Simulation summary

- MgSO4 [I-42m]: HSE06 unit cell volume (12 atoms) 142.2 Å³
- RuZr₂ [P4/mmm]: r²SCAN unit cell volume 114.9 Å³, number of atoms in the cell 6